Computed values

- DyCdIn [P-62m]: r²SCAN (remark: 4f moments left out) total spin moment per formula unit 0.00 μB
- chalcopyrite ZnSiP2 [I-42d]: LAK net moment per formula unit 0.00 μB
- CsLiCdS2 [No. 156]: r²SCAN total spin moment 0.00 μB per formula unit
- Ti3Fe5 [No. 123]: r²SCAN total magnetic moment per formula unit 7.50 μB
- K16N16O16ClF31 [No. 1]: r²SCANh net magnetic moment 0.00 μB per formula unit
- Ta2Mn [No. 140]: MS0 net moment per formula unit 1.25 μB
- BaThSb2 [R-3m]: r²SCAN+rVV10 net magnetic moment per formula unit 0.00 μB
- LaCuO2 [No. 123]: r²SCAN total spin moment 0.00 μB per formula unit
- Ba14Cu2In4N7 [No. 10]: r²SCAN+rVV10 total magnetic moment 0.00 μB/formula unit
- Cs2AuBr4 [P4/mmm]: r²SCAN+rVV10 magnetic moment 0.00 μB/formula unit
- Fe5CuAl6 [No. 65]: r²SCAN magnetic moment per formula unit 3.10 μB
- AuCu3-type TmPt3: HSE06 (remark: 4f moments left out) net magnetic moment 0.2 μB per formula unit
- Pb2Ni2OF6 [No. 227]: PBE+U total magnetic moment per formula unit 0.00 μB
- Mg3Nb4O12F2 [No. 166]: r²SCAN net magnetic moment 0.00 μB per formula unit
- Zr10Ta7C16O2 [No. 164]: r²SCAN total magnetic moment per formula unit 0.00 μB
- LiNb5O8 [No. 14]: r²SCAN magnetic moment per formula unit 0.00 μB
- CsInI2 [No. 123]: r²SCAN+rVV10 magnetic moment 0.00 μB per formula unit
- HfCdB [No. 164]: r²SCAN+rVV10 net moment 0.00 μB/formula unit
- Mg3Ag6Zn [No. 99]: r²SCAN magnetic moment 0.00 μB/formula unit
- SrFeN [P4/nmm]: PBEsol (remark: another spin order may be lower) magnetic moment 3.01 μB per formula unit
- Mn3Pt2Ni5 [No. 47]: HSE03 (remark: another spin order may be lower) magnetic moment per formula unit 17.37 μB
- Eu3S4 [No. 220]: revPBE+D3 net moment 19.00 μB/formula unit
- CaFeAl9 [No. 194]: r²SCAN net magnetic moment per formula unit 0.00 μB
- SrRuCoO6 [No. 162]: HSE06 (remark: another spin order may be lower) total spin moment 1.59 μB per formula unit